Computed values

orthorhombic TaNi2P (No. 62) was studied in r²SCAN, where its E_hull equals 11 meV/atom, its cohesive energy equals 5.81 eV per atom, its Fermi-level density of states equals 0.19 per eV per atom, its γ_band equals 1.76 mJ/(mol K²), its ρ equals 11.21 g/cc and its ΔHf (incl. SOC) equals -0.640 eV per atom.
Within r²SCAN, hexagonal Zr2Cu3Zn (No. 194) is found to have an E_hull of 55 meV/atom, a cohesive energy of 4.27 eV per atom, a Fermi-level density of states of 0.81 per eV per atom, a γ_band of 11.40 mJ/(mol K²) and a ρ of 7.87 g/cc.
tetragonal Hf4FeGa (No. 124) was studied in PBEsol+DMFT, where its electronic specific-heat coefficient γ equals 12.828 mJ/(mol K²).
tetragonal RhPd2Al3 (No. 123) was studied in r²SCAN, where its E_hull equals 37 meV/atom, its cohesive energy equals 5.04 eV per atom, its Fermi-level density of states equals 0.30 per eV per atom, its γ_band equals 4.20 mJ/(mol K²) and its ρ equals 7.91 g/cc.